Calculated properties

r2SCAN+rVV10 run on PtC10N2H8Cl4 ((2,2'-bipyridine)tetrachloroplatinum(IV)) (P-1) finished: electron mass (at 15° from c) = 1.3 m_e, electron mass (at 17° from the normal to the bc plane) = 2.1 m_e, electron mass (at 3° from the normal to the ac plane) = 7.3 m_e
r²SCAN run on Ra2Cu2NpS5 (C2/m) finished: electron mass (along b) = 3.0 m_e, electron mass (at 19° from the normal to the ab plane) = 21 m_e
r²SCAN run on PaMgF6 (I4/m) finished: electron mass (in the ab plane) = 27 m_e, electron mass (along c) = 23 m_e
r2SCAN+rVV10 run on In4CdAs4S (R3m) finished: electron mass (in the ab plane) = 0.027 m_e, electron mass (along c) = 0.049 m_e